forsterite (Mg2SiO4) (space group Pnma) by HSE06, of the electrons alone, at long wavelengths -> optical anisotropy Δn 0.032, index of refraction 1.637 [experimental value: size of the birefringence = 0.035 (forsterite, at 589 nm, gamma minus alpha), refractive index = 1.66 (forsterite, at 589 nm)]
cubic ordered Mg0.125Cd0.875Te (space group F-43m) by r2SCAN, of the electrons alone, at long wavelengths -> optical anisotropy Δn 0.000, index of refraction 2.660
monoclinic ZnSc3InGa4TiO15 (space group P21) by r2SCAN, of the electrons alone, at long wavelengths -> optical anisotropy Δn 0.043, index of refraction 2.100
monoclinic ordered Cd0.5Zn0.5S2 (space group P21/c) by HSEsol, of the electrons alone, at long wavelengths -> optical anisotropy Δn 0.088, index of refraction 2.613
monoclinic V2Mo2O11 (space group C2/m) by r2SCAN+U, of the electrons alone, at long wavelengths -> optical anisotropy Δn 0.639, index of refraction 2.387
defect chalcopyrite ZnGa2Te4 by r2SCAN, of the electrons alone, at long wavelengths -> optical anisotropy Δn 0.024, index of refraction 3.012